crystal & space group & system & method & remark & mean atomic volume [Å³/atom] \\
\hline
Bi$_4$SbY$_5$ & I4/m & - & DFT-r2SCAN & - & 31.2 \\
CuMn$_2$O$_{12}$P$_3$ & P$\bar{1}$ & - & DFT-r2SCAN & - & 11.6 \\
LiMnS$_8$Sc$_4$ & Cm & - & DFT-r2SCAN & - & 21.2 \\
B$_4$HfV$_3$ & Pmm2 & - & DFT-r2SCAN & - & 10.0 \\
Ca$_2$FMoO$_4$ & C2/m & - & r2SCAN+U & - & 11.9 \\
Al$_{15}$Ge$_5$La$_3$O$_{37}$ & Cc & - & DFT-PBEsol & doubtful: the cell isn't fully relaxed & 10.3 \\
Fe$_3$Ni$_4$Pt & Pmmm & -0.5% uniaxial strain along [100] & DFT-PBEsol & - & 11.4 \\
Ba3Cu2Zn2As4 & P-3m1 & - & r2SCAN+rVV10 & - & 24.3 \\